According to r2SCAN meta-GGA, ScHf [R-3m] has a number of electrons outside the atoms per formula unit of 0.18.
At the r2SCAN meta-GGA level, Zr3Ti4 [P63/m] shows a number of electrons outside the atoms per formula unit of 0.04.
At the r²SCAN+rVV10 level, La3Y2Sb3 [P63/mcm] shows a number of electrons outside the atoms per formula unit of 0.28.
According to r2SCAN meta-GGA, LaMg8Cu4 [I4/mmm] has a number of electrons outside the atoms per formula unit of 0.53.
At the r2SCAN meta-GGA level, Ca5Pd2Au [I4/mcm] shows a number of electrons outside the atoms per formula unit of 0.09.
At the r2SCAN meta-GGA level, LaZr2Cu [P4mm] shows a number of electrons outside the atoms per formula unit of 0.13.